Experimentally, MnO5Se2 (Pbcn) has a density of 4.2 g/cm³ (ZnSe2O5 type, single crystal).
Q: What does r2SCAN+U give for MnO5Se2 (Pbcn, #60)?
A: The E_hull is 0.0 meV/atom and the mass density is 4.22 g/cm³.

Task: estimate the HSE06+BSE result for BaLa2O6Sn (R3, #146) (remark: doubtful).
Answer: EB of the lowest-lying direct exciton 0.491 eV and refractive index at 589 nm including excitonic effects 2.078

Task: estimate the r2SCAN+rVV10 result for BaBiSn2 (Cm, #8).
Answer: total DOS at the Fermi energy calculated with SOC 0.48 per eV per atom

Q: What does r2SCAN+rVV10 give for an Ir(111) coating on Mo2N(101)?
A: The interlayer distance at the interface is 1.93 Å.

Q: What does r²SCAN give for Mn2Ni15Sc2 (R-3m, #166)?
A: The net magnetic moment μ is 0.78 μB/atom.

Task: estimate the r²SCAN result for the (10-14) surface of CdGaSbTe (R3m).
Answer: surface energy σ 0.51 J/m²

Task: estimate the r2SCAN with HSE06 band edges result for B incorporated on the Si sublattice in orthorhombic FeSi2 (16g position, fractional coordinates 0.13, 0.04, 0.73, growth environment where the defect forms most readily) (remark: further charges may be stable).
Answer: formation energy (EF = Eg/2) 1.02 eV

Task: estimate the r2SCAN with independent particles and HSE06's gap result for AsIO5 (Cc, #9) (gap: HSE06, wavelength: 589, thickness: 500).
Answer: spread in the absorption edge across light polarizations 0.25 eV, α at λ = 589 nm 0.00 per μm, maximum theoretical power conversion efficiency (PCE) of a solar absorber layer 500 nm thick 0.0 %, electronic contribution to the relative permittivity at the independent-particle level 3.84 and Abbe no. 19.9

Task: estimate the GGA-PBEsol result for CaOsCoC2 (I-4m2).
Answer: DOS within ~0.2 eV of EF 0.436 states/eV per atom, polycrystalline shear modulus in the Voigt-Reuss-Hill approximation 51.48 GPa, Young's modulus (Voigt–Reuss–Hill average) 136.6 GPa, elastic tensor component C11 290.0 GPa, elastic tensor component C12 150.4 GPa and elastic tensor component C13 54.00 GPa

Experiment gives Ba2N8Si5 (Pmn21) an optical gap of 4.0 eV (approximate, reflection spectra) and an optical gap of 3.98 eV (approximate).
Q: What does GW (G0W0 from r2SCAN) give for Ba2N8Si5 (Pmn2_1, #31)?
A: The calculated Eg^dir is 4.69 eV, the renormalisation factor Z at the valence-band maximum is 0.79, the Z_CBM is 0.84, the calculated electronic band gap Eg with SOC included is 4.69 eV and the calculated min. direct gap (incl. SOC) is 4.69 eV.

Task: estimate the PET-OMat-S (machine-learned potential) result for a neutral W-site vacancy (site 1 of 3) in Mo5W7 (Cmmm, #65) (in the molybdenum-rich limit, using a cell of 24 atoms).
Answer: E_f 3.36 eV

Task: estimate the r²SCAN result for AlBa3FO4 (I4/mcm, #140).
Answer: cell volume per atom 16.7 Å³/atom

Task: estimate the PET-OMat-S (machine-learned potential) result for AsBiFe4 (Imma, #74) (remark: without LO-TO splitting).
Answer: top zone-centre optical mode 258 cm-1

Task: estimate the r2SCAN with HSE06 band edges result for Ni incorporated on the Ti sublattice in O4PdTi (I4_1md, #109) (remark: further charges may be stable).
Answer: zero-phonon energy for hole capture at a centre of charge -1 1.26 eV, Franck-Condon shift dFC for capture of a hole by a center of charge -1 0.32 eV, mean phonon energy Eph for capture of a hole by the -1 charge state 67 meV, HR factor S, lower limit (h⁺ capture, charge state -1) 4.8, classical energy barrier for hole capture by multiphonon emission at charge -1 0.68 eV and vertical emission energy for radiative hole capture by the -1 state 0.94 eV

Task: estimate the r2SCAN with spin–orbit coupling result for electrons in Na5CuO2S (P4/mmm).
Answer: thermoelectric power at 600 K and a carrier density of 1e+18 cm⁻³ -542 μV/K, thermoelectric power at 600 K and a carrier density of 1e+19 cm⁻³ -346 μV/K, thermoelectric power at 600 K and a carrier density of 1e+20 cm⁻³ -174 μV/K and thermoelectric power at 600 K and a carrier density of 1e+21 cm⁻³ -95 μV/K

Task: estimate the GGA-PBEsol result for a neutral N interstitial in Al2GaN3 (P4/nmm, #129) (supercell size: 48 atoms, reference: pure elements).
Answer: E_f 4.19 eV

Q: What does r²SCAN give for BiScZn (I4/mmm, #139)?
A: The DOS within ~0.2 eV of EF is 0.730 states/eV per atom.

Task: estimate the r2SCAN+rVV10 shifted to the HSE06 gap result for AsH36Li3N12Se4 (I-43m, #217).
Answer: optical absorption edge at 10 μm⁻¹ (direct transitions only) 3.53 eV, direct absorption coefficient at 589 nm 0.00 per μm and theoretical maximum power conversion efficiency of a 0.5 μm thick solar cell from direct absorption 1.1 %

Q: What does r²SCAN give for FeLa3 (Pnma, #62)?
A: The net magnetic moment μ is 0.00 μB/atom.

Task: estimate the r²SCAN result for ScAl3 on 3C-SiC(110).
Answer: interfacial energy 1.64 J/m²

Q: What does r²SCAN give for Au4InMgSc2 (R-3m, #166)?
A: The total DOS at the Fermi energy calculated with SOC is 0.40 per eV per atom.

Task: estimate the HSE06 with spin–orbit coupling result for luzonite (AsCu3S4).
Answer: relaxation-time-normalized electrical conductivity of the undoped crystal at 600 K 0.0076 ×10¹⁸ per Ω m s and relaxation-time-normalized electrical conductivity of the undoped crystal at 900 K 0.15 ×10¹⁸ per Ω m s

Task: estimate the r2SCAN shifted to the HSE06 gap result for AlBiNi2Ti2 (I-42d, #122).
Answer: refractive index in the long-wavelength limit 4.77, electronic dielectric constant 22.8, refractive index at 589 nm 4.57, long-wavelength birefringence 0.033, Δn at 589 nm 0.598 and optical absorption edge at 1 μm⁻¹ (direct transitions only) 1.00 eV

Task: estimate the r²SCAN result for CaRuIrC2 (I-4m2).
Answer: L* value 69, a* (CIELAB colour) -3, CIELAB yellow-blue coordinate b* 7 and C* value in CIELAB color space 7